Computed values

At the r²SCAN+rVV10 level, Co2SeS3 (P-3m1) shows an electronic density of states at the Fermi level N(EF) of 0.72 per eV per atom.